{"compound": "K3VO2(SO4)2", "space_group": "P2_1", "method": "r2SCAN", "largest shear thickness coupling k2 [%]": 4.4, "largest clamped film e31f [C/m²]": 0.15, "largest harvesting figure [GPa]": 0.42}
{"compound": "Pd5CdSe", "space_group": "P4/mmm", "method": "r2SCAN", "permittivity at 633 nm (ε1)": -7.6, "permittivity at 633 nm (ε2)": 19}